Computed values

According to r2SCAN+U, iron(II) diphosphate (P21/c) has a shear elastic modulus of 53 GPa and a Young's modulus of elasticity of 136 GPa.
At the r²SCAN level, Zn8As5P (F-43m) shows a CIELAB lightness L* of 63, an a* of -4, a b* of -9 and a colour coordinate C* (CIELAB) of 9.
At the r²SCAN level, Cu8Ni (I4/mmm) shows a volume per atom of 11.3 Å3/atom.
According to r2SCAN+rVV10 with HSE06 band edges, a vertical phosphorene/WS2 heterostructure of monolayers (remark: this method failed a lab check: barrier for holes) has a VBO (bottom layer relative to the top layer) of -0.473 eV.
According to r²SCAN, Hg7P6Br4 (P21/c) has an energy offset between the first and second valence bands of 0.17 eV.
According to r²SCAN, Zn3Ca2 (Immm) has a formation energy per atom of -0.28 eV/atom.
At the r2SCAN+rVV10 level, Ga2HgBr8 (C2/c) shows a DOS-weighted average of E − E_VBM over occupied Br 4p states of -1.51 eV.
At the r²SCAN level, Ag2InBS4 (I-4) shows a softest optical mode frequency at q = 0 (negative if unstable) of 27.58 cm^-1, an average electronic part of the relative permittivity of 6.830 and a static refractive index n(0) averaged over directions of 2.613.
At the HSE06 level, TiMnCa2O6 (P21/c) shows a calculated energy gap of 3.15 eV.
At the MACE-MPA-0 (machine-learned potential) level, Zn2CdCu3Te6 (P3m1) shows a single-crystal elastic constant C44 of 10.11 GPa, a Poisson's ratio (Voigt–Reuss–Hill average) of 0.361, a longitudinal wave velocity of the polycrystalline aggregate of 3.250 km/s, a transverse acoustic velocity vT in polycrystalline form of 1.515 km/s and a θD from elastic constants of 165.0 K.
According to HSE06, NiSrCl6 (R-3) has a volume per atom of 25.1 Å3/atom.
According to r2SCAN+rVV10, Rb4InAsCl12 (P4/mmm) has a closest As–Cl contact distance of 2.26 Å, a closest In–Cl contact distance of 2.51 Å and a closest Rb–Cl contact distance of 3.36 Å.